Computed values

DFT (r2SCAN) gives tetragonal barium dicarbide a mean Bader charge (Ba) of 1.57 e and a mean Bader charge (C) of -0.78 e.